First-principles data

Sr4ZnIn in P4/mmm by r²SCAN => unit cell volume (Z = 1) 235.5 Å³
Cs2Rb2K4Pd3PtTe8 in No. 1 by GGA-PBEsol => unit cell volume 678.3 Å³, number of atoms in the cell 20
w-boron arsenide by PBEsol+D3(BJ) => unit cell volume 53.32 Å³, number of formula units Z 2
strontium nickel tungstate in No. 87 by r²SCAN+U => unit cell volume (Z = 2) 245.8 Å³
CuInSn in No. 166 by PET-OMat-S (machine-learned potential) => unit cell volume (hexagonal axes, Z = 6) 411.5 Å³, volume per atom 22.86 Å³
Co3Ir3Ni2Si4 in I-42m by PET-OMat-S (machine-learned potential) => unit cell volume (Z = 2) 324.2 Å³
CuInSi2O6 in No. 155 by HISS => unit cell volume (hexagonal axes) 257.7 Å³, number of formula units Z 3, volume per atom 8.589 Å³
Ir4Rh4Zn4Al3Ga in No. 111 by r²SCAN => unit cell volume 213.9 Å³, number of formula units Z 1
AgIn in No. 221 by r²SCAN+rVV10 => unit cell volume 40.48 Å³, number of atoms in the cell 2
CdVO3 in No. 62 by r²SCAN+U => unit cell volume 268.8 Å³, number of formula units Z 4
CsNaInBi in No. 160 by PET-OMat-S (machine-learned potential) => unit cell volume (hexagonal axes) 527.7 Å³, number of atoms in the cell 12
ScB2C2 in No. 55 by GGA-PBE => unit cell volume 185.4 Å³, number of atoms in the cell 20, volume per atom 9.270 Å³
YScZrO5 in P21/c by r²SCAN => unit cell volume 805.8 Å³, number of formula units Z 8
TaW3CN3 in No. 25 by HSE06 => unit cell volume (Z = 1) 81.94 Å³
Hf3SiO8 in No. 215 by HSE06 => unit cell volume (12 atoms) 124.7 Å³
ScInZnSe3 in No. 63 by HSE06 => unit cell volume (Z = 4) 604.5 Å³, volume per atom 25.19 Å³
Cs3AgPt2Te4 in No. 71 by r²SCAN => unit cell volume 698.2 Å³, number of formula units Z 2
PtAg2Au in No. 166 by r²SCAN => unit cell volume (hexagonal axes) 199.7 Å³, number of atoms in the cell 12
BaSr2CaZn4 in No. 59 by r²SCAN => unit cell volume 509.3 Å³, number of atoms in the cell 16
Ti3NbSi2Ge2 in No. 47 by MACE-MPA-0 (machine-learned potential) => unit cell volume 126.5 Å³, number of formula units Z 1
wurtzite AlN in P63mc by PBE+D3 => unit cell volume 41.68 Å³, number of formula units Z 2, volume per atom 10.42 Å³
CaPtAs in P-6m2 by MACE-MPA-0 (machine-learned potential) => unit cell volume (3 atoms) 64.15 Å³
diamond-cubic germanium by GGA-PBE => unit cell volume (8 atoms) 191.0 Å³, volume per atom 23.88 Å³
ZrVGe2 in No. 55 by r²SCAN => unit cell volume 799.7 Å³, number of formula units Z 12
KLi6WO6 in No. 166 by r²SCAN+U => unit cell volume (hexagonal axes) 414.5 Å³, number of atoms in the cell 42
HfWVC3 in No. 156 by r²SCAN => unit cell volume (6 atoms) 63.23 Å³, volume per atom 10.54 Å³
CdZn2SeTe2 in No. 156 by GGA-PBE => unit cell volume 176.6 Å³, number of atoms in the cell 6
Bi2Sb2Te3Se3 in No. 160 by r²SCAN+D4 => unit cell volume (hexagonal axes, 30 atoms) 937.8 Å³, volume per atom 31.26 Å³
Au3BeAl5 in No. 44 by r²SCAN => unit cell volume 313.6 Å³, number of formula units Z 2
SnGeSi2O8 in No. 1 by MACE-MPA-0 (machine-learned potential) => unit cell volume (12 atoms) 212.4 Å³
Cu2MgGeSe4 in No. 31 by r²SCAN => unit cell volume (Z = 2) 362.2 Å³
MnCo5 in P-62m by r²SCAN => unit cell volume 67.50 Å³, number of atoms in the cell 6